Computed values

When alpha-Ga2O3 (R-3c) is calculated with PET-OMAD-S (machine-learned potential), the mean lattice thermal conductivity at 300 K is 13.71 W/(m K), the lattice thermal conductivity across the c axis at 300 K is 12.65 W/(m K), the lattice thermal conductivity along the c axis at 300 K is 15.85 W/(m K) and the mean lattice thermal conductivity at 300 K with a single isotope of each element is 13.83 W/(m K). In the lab, Ga2O3 (β, C2/m) shows a thermal conductivity of 0.2 W/(cm K) and a thermal conductivity of 21 W/(m K).